DFT results

Q: What does PET-OMat-S (machine-learned potential) give for TiVP<sub>4</sub>O<sub>14</sub> (P1, No. 1)?
A: The volume of the unit cell (20 atoms) is 268.8 Å³ and the volume per atom is 13.44 Å³.

Q: What does PBEsol give for Y<sub>4</sub>RhTe<sub>3</sub> (Cmmm, No. 65)?
A: The cell volume is 436.6 Å³ and the number of atoms in the cell is 16.

Task: estimate the r²SCAN+D3(BJ) result for MoReS<sub>4</sub> (Pm, No. 6).
Answer: unit cell volume (6 atoms) 106.3 Å³ and volume per atom 17.72 Å³

Task: estimate the MS2 result for BaMgSiSn<sub>2</sub> (I-4m2, No. 119).
Answer: conventional cell volume (10 atoms) 281.5 Å³

Task: estimate the r2SCAN result for AgAuZn<sub>14</sub> (Amm2, No. 38).
Answer: volume of the unit cell (32 atoms) 465.6 Å³

Q: What does r2SCAN give for Ga<sub>4</sub>Al<sub>2</sub>PSb<sub>4</sub>As (P1, No. 1)?
A: The cell volume V is 316.0 Å³, the number of formula units Z is 1 and the volume per atom is 26.33 Å³.

Q: What does LDA give for Na<sub>2</sub>CdSe<sub>2</sub>O<sub>6</sub> (R-3m, No. 166)?
A: The unit cell volume (hexagonal axes) is 462.0 Å³ and the number of formula units Z is 3.

Q: What does PBEsol give for YZrP2 (P4/mmm)?
A: The volume of the unit cell is 78.74 Å³, the number of formula units Z is 1 and the volume per atom is 19.68 Å³.

Q: What does PBE+D3(BJ) give for aluminum nitride (P-6m2, No. 187)?
A: The volume of the conventional unit cell (2 atoms) is 17.55 Å³.

Q: What does r2SCAN give for rhombohedral aluminium fluoride?
A: The cell volume V (hexagonal axes, 24 atoms) is 257.8 Å³.

Task: estimate the PET-OMat-S (machine-learned potential) result for SrCa<sub>5</sub>Se<sub>6</sub> (C2/m, No. 12).
Answer: unit cell volume (Z = 2) 656.2 Å³ and volume per atom 27.34 Å³

Task: estimate the MACE-MPA-0 (machine-learned potential) result for Cs<sub>4</sub>RbAgO<sub>2</sub>Te (P4/mmm, No. 123).
Answer: cell volume (9 atoms) 349.9 Å³ and volume per atom 38.88 Å³

Task: estimate the PBE result for LiPtGa<sub>2</sub> (Fm-3m, No. 225).
Answer: conventional cell volume (16 atoms) 236.4 Å³

Q: What does PBE give for Ti<sub>4</sub>H<sub>5</sub> (P-42m, No. 111)?
A: The cell volume is 81.88 Å³ and the number of formula units Z is 1.

Task: estimate the PBEsol result for TiRu<sub>2</sub> (Cmmm, No. 65).
Answer: cell volume V 168.4 Å³, number of formula units Z 4 and volume per atom 14.03 Å³

Task: estimate the r2SCAN result for VNi<sub>5</sub> (Cmmm, No. 65).
Answer: unit cell volume 128.4 Å³ and number of atoms in the cell 12